Calculated properties

Task: estimate the r2SCAN+rVV10 result for TlOCl (thallium oxychloride) (space group Pmmn, #59).
Answer: energy above hull 0.0 meV/atom, cohesive energy 3.06 eV/atom, density 6.78 g/cm³ and formation energy with spin-orbit coupling -0.856 eV/atom

Q: What does r2SCAN give for Sc4CTe2Se (space group P2/m)?
A: The absorption of a small sphere in water (400 to 700 nm) is 11 μm²/μm³ and the absorption of a small sphere in water (700 to 1350 nm) is 8.1 μm²/μm³.

Q: What does r2SCAN+rVV10 give for the cubic HfPdSn (110)/cubic Si (110) interface?
A: The work of separation is 2.66 J/m², the shortest distance across is 2.43 Å and the interface dipole is -0.663 eV.

Task: estimate the r2SCAN result for ScZnInSn (space group Pmmm).
Answer: interband ε2 (0.5 eV) 37, interband ε2 (0.75 eV) 31, interband ε2 (1 eV) 32, interband ε2 (1.25 eV) 36, interband ε2 (1.5 eV) 40 and interband ε2 (2 eV) 25